## orthorhombic CsVWO6 [Ima2, orthorhombic]
HSE06 results
calculated band gap Eg: 3.9 eV

## shandite-type Ni3Sn2S2
r2SCAN results
unscreened free-electron (Drude) plasma energy: 3.35 eV
unscreened plasma energy (minimum over polarisation directions): 2.45 eV
energy of the lowest-lying plasmon: 18.47 eV
−Re(ε)/Im(ε) at a wavelength of 633 nm: 0.09
solar absorptivity of the opaque material: 47 %
luminous transmittance of a 10 nm thick film: 34 %

## orthorhombic BaNb2O4 [Pbcm, orthorhombic]
r2SCAN + spin-orbit coupling results
remark: The undoped crystal's own electrons and holes change the coefficient by 10 μV/K or more up to 10¹⁸ per cm³ at 900 K, and the second set's often at heavier doping and lower temperature too. Those values hang on the gap, and on giving electrons and holes the same relaxation time. r2SCAN usually makes a gap too narrow
ratio of electrical conductivity to relaxation time at 600 K without doping: 0.00076 ×10¹⁸ per Ω m s
ratio of electrical conductivity to relaxation time at 900 K without doping: 0.028 ×10¹⁸ per Ω m s

## monoclinic Ni3Rh4Ir [C2/m, monoclinic]
r2SCAN + spin-orbit coupling results
μ₀M_spin: 0.55 T

## AuGaS2 [I-42d]
r2SCAN results
V/N: 21 Å³ per atom

## orthorhombic La2TaNb3Ir4 [C222, orthorhombic]
r2SCAN results
minimum optical phonon frequency ω_min at the Γ point (imaginary modes negative): 77.08 cm⁻¹

## cubic Y2RhAg [Fm-3m, cubic]
PBEsol results
bulk modulus B0: 98 GPa

## LaHfNbO6 [P312]
PBEsol results
remark: without LO-TO splitting
maximum zone-center phonon frequency (no LO-TO splitting): 709 cm⁻¹

## orthorhombic CsEuZnO3 [Cmcm, orthorhombic]
HSE06 results
calculated lowest direct bandgap: 3.44 eV

## cubic Laves phase LuCo2 [Fd-3m, cubic]
phonons alone in PBEsol, with the spins held in order, at 300 K results
electron MFP for e-ph scattering ℓe-ph(300 K): 9.4 nm
ρph(300 K): 26.97 uOhm cm

## cubic CaLaPd2 [Fm-3m, cubic]
r2SCAN results
N(EF): 0.56 per eV per atom

## trigonal SrAlOsO6 [P312, trigonal]
r2SCAN results
ab-plane effective electron mass: 7.1 mₑ
electron effective mass along c: 10 mₑ

## GaAl6Sb4As3 [R3m]
SCAN+rVV10 results
electron effective mass m*: 0.10 mₑ

## orthorhombic Cs2HgSe2 [Pbam, orthorhombic]
revPBE results
E_form: -0.9 eV atom⁻¹

## monoclinic Na4Ca2TiP4 [Cc, monoclinic]
r2SCAN results
energy above the hull (EAH): 0.0 meV/atom
E_coh: 3.39 eV atom⁻¹
calculated density: 2.19 g cm⁻³

## hexagonal AlN(10-10) on top of rhombohedral MgCN2(01-12)
r2SCAN+rVV10 with HSE06 band edges results
VBO (AlN − MgCN2): -0.18 eV
CBO (AlN − MgCN2): 0.44 eV

## hexagonal Zn4In2O7 [P63/mmc, hexagonal]
r2SCAN+rVV10 results
calculated density: 6.16 g cm⁻³
formation energy with respect to competing phases: 82 meV/atom
E_coh: 4.14 eV atom⁻¹

## rhombohedral Zr2Al4C5 (10-11) surface [R-3m, rhombohedral], C-terminated, with Zr and Al beneath
r2SCAN results
electron work function: 5.0 eV

## trigonal BiMgRuO6 [P-31c, trigonal]
r2SCAN results
modulus of elasticity in shear: 61.0 GPa
elastic modulus: 157 GPa
Poisson coefficient: 0.28
calculated density: 6.68 g cm⁻³
bulk modulus under hydrostatic loading: 111 GPa
universal anisotropic index: 0.56

## trigonal Zr8Sn2C3N3 [P-3m1, trigonal]
r2SCAN results
color coordinate L*: 80
a* value: 0.00
color parameter b*: 6
C*: 6

## cubic K3NaTa4O12 [Im-3m, cubic], temperature: 300, grain: 20
Boltzmann equation in r2SCAN results
average κL at 300 K (BTE, r2SCAN): 6.53 W/m·K
lattice thermal conductivity along the least conductive direction at 300 K (BTE, r2SCAN): 6.53 W/m·K
ratio of maximum to minimum directional lattice thermal conductivity at 300 K from the Boltzmann transport equation with the r2SCAN functional: 1.00
mean relative spectral width of the phonon modes at 300 K from Boltzmann transport theory at the r²SCAN level: 3.09 %
average lattice thermal conductivity at 300 K for a grain size of 20 nm (r2SCAN): 5.3 W/m·K

## HgCd4O5 [C2/m]
r2SCAN + spin-orbit coupling results
remark: The undoped crystal's own electrons and holes change the coefficient by 10 μV/K or more up to 10²¹ per cm³ at 300 K, up to 10²¹ at 600 K and up to 10²¹ at 900 K, and the second set's often at heavier doping and lower temperature too. Those values hang on the overlap, and on giving electrons and holes the same relaxation time. r2SCAN can close a real gap
Seebeck coefficient S of the undoped material in its most conductive direction at 300 K: 45 μV/K
Seebeck coefficient S of the undoped material in its most conductive direction at 600 K: 37 μV/K
Seebeck coefficient S of the undoped material in its most conductive direction at 900 K: 23 μV/K
S (undoped, second-best conducting axis, 300 K): 32 μV/K
S (undoped, second-best conducting axis, 600 K): 29 μV/K
S (undoped, second-best conducting axis, 900 K): 18 μV/K

## monoclinic Cu2HgSnSe3Te [Cm, monoclinic]
PET-OMAD-S (machine-learned potential) results
bulk modulus B0: 57 GPa

## monoclinic Ti3MoS4Se2Te2 [Cm, monoclinic]
HSE06+D3(BJ) results
max. atomic spin moment ms: 1.130 μB